Calculated properties

Q: What does r2SCAN+rVV10 give for beta-BiCsS2?
A: The unit cell volume (Z = 4) is 552.2 Å³ and the volume per atom is 34.51 Å³.

Q: What does r²SCAN give for monoclinic TaBiBa2O6?
A: The unit cell volume (20 atoms) is 316.1 Å³.